Simulation summary

orthorhombic OsNd3 (space group No. 62); r2SCAN meta-GGA; cell volume V: 473.3 Å³; number of atoms in the cell: 16; volume per atom: 29.58 Å³